Calculated properties

Ir4SnSb3 [Pmm2] was studied in RPBE, where its adsorption energy of H by RPBE equals -0.57 eV, its adsorption energy of S by RPBE equals -0.59 eV and its adsorption energy of H less that of S by RPBE equals 0.02 eV.

Within RPBE, the (100) surface of GdIr2 [Fd-3m] is found to have an adsorption energy of H by RPBE of -0.69 eV, an adsorption energy of CO by RPBE of -2.57 eV and an adsorption energy of H less that of CO by RPBE of 1.88 eV.